First-principles data

compound  system  method  remark  result
(100)-oriented NiSi contact on (111)-oriented silicon, with sulfur substituted for silicon at the interface  areal density 1.3 × 10¹⁴ cm⁻²  hybrid DFT (HSE06)  the contact is strongly strained; the reference site may not be converged; an idealized interface; the same calculation in r2SCAN failed its lab check  ΔE_seg (bulk Si → interface) -1.80 eV; E_seg (relative to bulk NiSi) -1.09 eV; impurity energy in bulk NiSi relative to bulk silicon -0.71 eV
interstitial H at the Er₃Si₅(0001)/Si(111) interface  areal density 1.3 × 10¹⁴ cm⁻²  DFT (r2SCAN)  an idealized interface; this method failed its lab check  ΔE_seg (bulk Si → interface) -2.54 eV; E_seg (relative to bulk Er₃Si₅) -0.64 eV; impurity energy in bulk Er₃Si₅ relative to bulk silicon -1.90 eV; ΔΦ_Bn (doped − undoped) -0.01 eV
interstitial hydrogen impurity at the interface between Ag(110) and GaAs(110)  areal density 2.2 × 10¹⁴ cm⁻²  hybrid DFT (HSE06)  another sort of site lies lower; an idealized interface; the same calculation in r2SCAN failed its lab check on Si and Ge  E_seg (relative to bulk GaAs) -1.65 eV; ΔE_seg (bulk Ag → interface) -0.44 eV; partition energy ΔE (in Ag − in GaAs) -1.21 eV